Calculated properties

When NiV in Pm-3m is calculated with SevenNet-0 (machine-learned potential), the volume of the conventional unit cell (2 atoms) is 23.67 Å³. We ran r2SCAN+SOC on AgAu in Pmma and found that its unit cell volume is 69.20 Å³ and its number of formula units Z is 2. When Ba2OS in P4/mmm is calculated with MACE-MPA-0 (machine-learned potential), the unit cell volume (4 atoms) is 113.3 Å³. When AgCrTe2 in P-3m1 is calculated with DFT-PBEsol, the unit-cell volume (Z = 1) is 91.56 Å³. We ran DFT-HSE06 on Ba2La2O5 in P4/mmm and found that its unit cell volume is 184.0 Å³ and its number of atoms in the cell is 9. We ran MACE-MPA-0 (machine-learned potential) on O4Sc2Sr in Cmcm and found that its volume of the conventional unit cell is 361.0 Å³ and its number of formula units Z is 4. When ZrSiO4 in P-3m1 is calculated with DFT-PBE, the volume of the conventional unit cell (12 atoms) is 274.7 Å³. We ran DFT-r2SCAN on Sc2SeTe in P-6m2 and found that its unit cell volume is 92.29 Å³ and its number of formula units Z is 1. When CoCu8Ni3 in P-3m1 is calculated with DFT-PBEsol, the unit-cell volume is 131.5 Å³, the number of atoms in the cell is 12 and the volume per atom is 10.96 Å³. When α-cristobalite-like CO2 in P41212 is calculated with DFT-PBEsol, the volume of the conventional unit cell (Z = 4) is 90.82 Å³. When Co2ZrSi2 in I4/mmm is calculated with DFT-PBEsol, the cell volume (Z = 2) is 131.5 Å³. When Zr5Sn3 in P63/mcm is calculated with DFT-r2SCAN, the volume of the conventional unit cell is 364.6 Å³ and the number of formula units Z is 2. When F6HgKTl in P312 is calculated with DFT-r2SCAN, the unit cell volume is 167.8 Å³ and the number of atoms in the cell is 9. We ran DFT-PBEsol on ordered Al1.5In0.5O3 in R3 and found that its unit cell volume (hexagonal axes, 30 atoms) is 284.1 Å³. When Ag2O3 in Pn-3m is calculated with PET-OMat-S (machine-learned potential), the cell volume V is 131.4 Å³, the number of formula units Z is 2 and the volume per atom is 13.14 Å³. We ran r2SCAN+U on Fe2WO6 in Pbcn and found that its volume of the unit cell (36 atoms) is 388.8 Å³ and its volume per atom is 10.80 Å³. We ran DFT-r2SCAN on Ag2BeS4Sn in I-42m and found that its unit cell volume is 338.1 Å³ and its number of formula units Z is 2. We ran DFT-HSE06 on AgF6LuRb2 in I4/m and found that its volume of the unit cell is 375.0 Å³, its number of atoms in the cell is 20 and its volume per atom is 18.75 Å³. When GaHfRhRu in F-43m is calculated with HSEsol, the conventional cell volume (Z = 4) is 235.8 Å³ and the volume per atom is 14.74 Å³. We ran AM05 on Pd2Te2SeS in Pm and found that its cell volume V (6 atoms) is 123.9 Å³. We ran DFT-r2SCAN on Ca4PtZn3 in Pmm2 and found that its unit cell volume (8 atoms) is 201.5 Å³. We ran DFT-PBEsol on calcite-type BO3Sc in R-3c and found that its conventional cell volume (hexagonal axes, Z = 6) is 299.2 Å³. When O6Sr3W in C2/m is calculated with PET-OMat-S (machine-learned potential), the cell volume V is 308.7 Å³ and the number of formula units Z is 2. We ran r2SCAN+rVV10 on Ca2ISi2 in P6_3/mmc and found that its volume of the conventional unit cell is 249.7 Å³ and its number of atoms in the cell is 10. When AuBGeO4 in I-4 is calculated with DFT-PBEsol, the unit cell volume (Z = 2) is 168.2 Å³. We ran DFT (LDA) on Mg3Ti5 in Cmmm and found that its volume of the conventional unit cell (Z = 2) is 276.5 Å³. When Fe5Ni6Ga in Immm is calculated with DFT-r2SCAN, the conventional cell volume (24 atoms) is 271.9 Å³. When B2 RhGa in Pm-3m is calculated with MACE-MPA-0 (machine-learned potential), the unit cell volume is 27.94 Å³ and the number of atoms in the cell is 2. When NiTa2 in I4/mmm is calculated with DFT-PBEsol, the unit-cell volume is 91.05 Å³, the number of formula units Z is 2 and the volume per atom is 15.18 Å³. When ordered Sn0.75Ge0.25O2 in P-4m2 is calculated with DFT-r2SCAN, the cell volume V is 153.8 Å³ and the number of atoms in the cell is 12. We ran MACE-MPA-0 (machine-learned potential) on C5Mo2Si3 in Imm2 and found that its unit cell volume (20 atoms) is 230.2 Å³. When CuV7 in Im-3m is calculated with DFT-PBEsol, the unit-cell volume is 203.1 Å³ and the number of formula units Z is 2.